First-principles data

| Crystal | Symmetry | Theory | Result |
|---|---|---|---|
| Y4Ir2Au | R-3m | r2SCAN meta-GGA | stiffness coefficient c11 145 GPa; stiffness coefficient c12 78.5 GPa; stiffness coefficient c13 79.8 GPa; stiffness coefficient c33 140 GPa; stiffness coefficient c44 49.2 GPa; stiffness coefficient c14 12.7 GPa |
| RbYMgTe3 | P21/m | r2SCAN+rVV10 | distance to the convex hull 24 meV/atom; E_coh per atom 3.84 eV per atom; density 4.38 g cm⁻³; ΔEf with SOC -1.417 eV per atom |
| Sr2SnGeN | P21/m | r2SCAN+rVV10 | electric field gradient Vzz at Sn -17.6 ×10²¹ V/m²; Sn-site field-gradient asymmetry parameter 0.34; electric field gradient Vzz at Ge -5.02 ×10²¹ V/m²; Ge-site field-gradient asymmetry parameter 0.81; absolute value of the nuclear quadrupole coupling constant of germanium 23.8 MHz; highest ν_NQR(Ge) 3.75 MHz |
| Cu3S2Se | R3m | mTASK | near-Fermi-level density of states (DOS, window half-width ≈ 0.2 eV) 0.747 states/eV per atom |